{"formula": "RbSmO2(10-14) (R-3m)/MgAs4(100) (P4_12_12) heterojunction", "xc": "r2SCAN+rVV10 with HSE06 band edges", "remark": "4f levels left out", "valence band offset ΔE_v (positive if lower in MgAs4) [eV]": -1.09, "conduction band offset ΔE_c (positive if lower in MgAs4) [eV]": 2.39}
{"formula": "CdS(10-10) (P6_3mc)/LiI(100) (Fm-3m) heterojunction", "xc": "r2SCAN+rVV10 with HSE06 band edges", "valence band offset ΔE_v (positive if lower in LiI) [eV]": -0.24, "conduction band offset ΔE_c (positive if lower in LiI) [eV]": -3.01}
{"formula": "ZrO2(100) (Pca2_1)/SiO2(110) (I-42d) heterojunction", "xc": "r2SCAN+rVV10 with HSE06 band edges", "valence band offset ΔE_v (positive if lower in SiO2) [eV]": 1.49, "conduction band offset ΔE_c (positive if lower in SiO2) [eV]": -0.841}
{"formula": "HfO2(001) (P4_2/nmc)/Cu2CdSiTe4(110) (I-42m) heterojunction", "xc": "r2SCAN+rVV10 with HSE06 band edges", "valence band offset ΔE_v (positive if lower in Cu2CdSiTe4) [eV]": -3.52, "conduction band offset ΔE_c (positive if lower in Cu2CdSiTe4) [eV]": 1.65}
{"formula": "SiO2(10-10) (P3_221)/BN(110) (F-43m) heterojunction", "xc": "r2SCAN+rVV10 with HSE06 band edges", "valence band offset ΔE_v (positive if lower in BN) [eV]": -2.16, "conduction band offset ΔE_c (positive if lower in BN) [eV]": -0.08}
{"formula": "KI(100) (Fm-3m)/ZnSiO3(110) (C2/c) heterojunction", "xc": "r2SCAN+rVV10 with HSE06 band edges", "valence band offset ΔE_v (positive if lower in ZnSiO3) [eV]": 1.75, "conduction band offset ΔE_c (positive if lower in ZnSiO3) [eV]": 0.907}
{"formula": "K2O(111) (Fm-3m)/InSbS3(001) (Pnma) heterojunction", "xc": "r2SCAN+rVV10 with HSE06 band edges", "valence band offset ΔE_v (positive if lower in InSbS3) [eV]": 1.61, "conduction band offset ΔE_c (positive if lower in InSbS3) [eV]": 2.67}
{"formula": "InSb(110) (F-43m)/Na2O(110) (Fm-3m) heterojunction", "xc": "r2SCAN+rVV10 with HSE06 band edges", "valence band offset ΔE_v (positive if lower in Na2O) [eV]": 2.04, "conduction band offset ΔE_c (positive if lower in Na2O) [eV]": -1.47}
{"formula": "Si3N4(10-10) (P31c)/CaSnO3(100) (Pnma) heterojunction, coincidence cell 2", "xc": "r2SCAN+rVV10 with HSE06 band edges", "valence band offset ΔE_v (positive if lower in CaSnO3) [eV]": 2.50, "conduction band offset ΔE_c (positive if lower in CaSnO3) [eV]": 4.44}
{"formula": "CdS(100) (F-43m)/SmSF(001) (P4/nmm) heterojunction", "xc": "r2SCAN+rVV10 with HSE06 band edges", "remark": "4f levels left out", "valence band offset ΔE_v (positive if lower in SmSF) [eV]": 0.87, "conduction band offset ΔE_c (positive if lower in SmSF) [eV]": 0.94}
{"formula": "BaTiO3(100) (Amm2)/DyNiSb(100) (F-43m) heterojunction", "xc": "r2SCAN+rVV10 with HSE06 band edges", "remark": "4f levels left out", "valence band offset ΔE_v (positive if lower in DyNiSb) [eV]": -3.44, "conduction band offset ΔE_c (positive if lower in DyNiSb) [eV]": -0.357}
{"formula": "Ba2OTe(001) (P4/nmm)/SrSiO3(11-1) (C2/c) heterojunction", "xc": "r2SCAN+rVV10 with HSE06 band edges", "valence band offset ΔE_v (positive if lower in SrSiO3) [eV]": 3.36, "conduction band offset ΔE_c (positive if lower in SrSiO3) [eV]": -0.682}
{"formula": "R-3m B6O(01-12) on P63mc ZnO(11-20)", "xc": "r2SCAN+rVV10 with HSE06 band edges", "valence band offset ΔE_v (positive if lower in ZnO) [eV]": 1.80, "conduction band offset ΔE_c (positive if lower in ZnO) [eV]": 2.08}
{"formula": "KLuS2(0001) (R-3m)/GaAs(111)B (F-43m) heterojunction, coincidence cell 2", "xc": "r2SCAN+rVV10 with HSE06 band edges", "valence band offset ΔE_v (positive if lower in GaAs) [eV]": -1.87, "conduction band offset ΔE_c (positive if lower in GaAs) [eV]": 0.102}
{"formula": "F-43m GaP(110) on P42/mnm SnO2(110)", "xc": "r2SCAN+rVV10 with HSE06 band edges", "valence band offset ΔE_v (positive if lower in SnO2) [eV]": 2.48, "conduction band offset ΔE_c (positive if lower in SnO2) [eV]": 1.84}
{"formula": "Ia-3 AgSbF6(100) on P63/m PrBr3(11-20)", "xc": "r2SCAN+rVV10 with HSE06 band edges", "remark": "4f levels left out", "valence band offset ΔE_v (positive if lower in PrBr3) [eV]": 0.626, "conduction band offset ΔE_c (positive if lower in PrBr3) [eV]": -0.347}
{"formula": "As2Te3(001) (C2/m)/K2Se3(100) (Cmc2_1) heterojunction", "xc": "r2SCAN+rVV10 with HSE06 band edges", "valence band offset ΔE_v (positive if lower in K2Se3) [eV]": 0.942, "conduction band offset ΔE_c (positive if lower in K2Se3) [eV]": 0.124}
{"formula": "AlP(111)A (F-43m)/AlAs(111)B (F-43m) heterojunction, coincidence cell 4", "xc": "r2SCAN+rVV10", "remark": "not checked against measurements", "valence band offset ΔE_v (positive if lower in AlAs) [eV]": -0.67, "conduction band offset ΔE_c (positive if lower in AlAs) [eV]": -0.46}
{"formula": "P-3m1 SrMg2Bi2(0001) on Fd-3m Ge(111)", "xc": "r2SCAN+rVV10 with HSE06 band edges", "valence band offset ΔE_v (positive if lower in Ge) [eV]": 0.298, "conduction band offset ΔE_c (positive if lower in Ge) [eV]": 0.192}
{"formula": "AlP(110) (F-43m)/SrSnO3(010) (Pnma) heterojunction", "xc": "r2SCAN+rVV10 with HSE06 band edges", "valence band offset ΔE_v (positive if lower in SrSnO3) [eV]": 2.29, "conduction band offset ΔE_c (positive if lower in SrSnO3) [eV]": 0.98}
{"formula": "I4/mmm Bi2O2Te(103) on F-43m InP(110)", "xc": "r2SCAN+rVV10 with HSE06 band edges", "valence band offset ΔE_v (positive if lower in InP) [eV]": 0.397}
{"formula": "P-3m1 MgBr2(0001) on C2/m Gd3BiO3(001)", "xc": "r2SCAN+rVV10 with HSE06 band edges", "remark": "4f levels left out", "valence band offset ΔE_v (positive if lower in Gd3BiO3) [eV]": -5.98, "conduction band offset ΔE_c (positive if lower in Gd3BiO3) [eV]": -1.14}
{"formula": "F-43m CdTe(110) on P-31m BaSb2O6(10-11)", "xc": "r2SCAN+rVV10 with HSE06 band edges", "valence band offset ΔE_v (positive if lower in BaSb2O6) [eV]": 3.21, "conduction band offset ΔE_c (positive if lower in BaSb2O6) [eV]": -0.36}
{"formula": "MgCl2(0001) (P-3m1)/La2O2Te(101) (I4/mmm) heterojunction", "xc": "r2SCAN+rVV10 with HSE06 band edges", "valence band offset ΔE_v (positive if lower in La2O2Te) [eV]": -5.97, "conduction band offset ΔE_c (positive if lower in La2O2Te) [eV]": -1.58}
{"formula": "Fd-3m Lu2Sn2O7(110) on I-42d CuAlS2(110)", "xc": "r2SCAN+rVV10 with HSE06 band edges", "valence band offset ΔE_v (positive if lower in CuAlS2) [eV]": -2.10, "conduction band offset ΔE_c (positive if lower in CuAlS2) [eV]": -0.78}
{"formula": "SrO2(001) (I4/mmm)/TiPtGe(110) (F-43m) heterojunction", "xc": "r2SCAN+rVV10 with HSE06 band edges", "valence band offset ΔE_v (positive if lower in TiPtGe) [eV]": -2.78, "conduction band offset ΔE_c (positive if lower in TiPtGe) [eV]": 0.416}
{"formula": "BaMg2Bi2(0001) (P-3m1)/CaBr2(110) (Pnnm) heterojunction", "xc": "r2SCAN+rVV10 with HSE06 band edges", "valence band offset ΔE_v (positive if lower in CaBr2) [eV]": 4.58, "conduction band offset ΔE_c (positive if lower in CaBr2) [eV]": -0.732}
{"formula": "Ag2BaGeS4(001) (I-42m)/ZrO2(11-1) (P2_1/c) heterojunction", "xc": "r2SCAN+rVV10 with HSE06 band edges", "valence band offset ΔE_v (positive if lower in ZrO2) [eV]": 2.39, "conduction band offset ΔE_c (positive if lower in ZrO2) [eV]": -1.19}
{"formula": "Cu3TaTe4(110) (P-43m)/CsCl(110) (Pm-3m) heterojunction", "xc": "r2SCAN+rVV10 with HSE06 band edges", "valence band offset ΔE_v (positive if lower in CsCl) [eV]": 2.83, "conduction band offset ΔE_c (positive if lower in CsCl) [eV]": -2.12}
{"formula": "Fm-3m SrF2(110) on I4/mmm Ba2ZrO4(001), fit 2", "xc": "r2SCAN+rVV10 with HSE06 band edges", "valence band offset ΔE_v (positive if lower in Ba2ZrO4) [eV]": -3.47, "conduction band offset ΔE_c (positive if lower in Ba2ZrO4) [eV]": 0.987}
{"formula": "Si3Ge(112) (P-4m2) [diamond structure (110)]/BaTiO3(110) (P4mm) heterojunction, coincidence cell 2", "xc": "r2SCAN+rVV10 with HSE06 band edges", "valence band offset ΔE_v (positive if lower in BaTiO3) [eV]": 3.09, "conduction band offset ΔE_c (positive if lower in BaTiO3) [eV]": 0.630}
{"formula": "Im-3 IrP3(100) on Pm-3m BaSnO3(100)", "xc": "r2SCAN+rVV10 with HSE06 band edges", "valence band offset ΔE_v (positive if lower in BaSnO3) [eV]": 3.19, "conduction band offset ΔE_c (positive if lower in BaSnO3) [eV]": 1.31}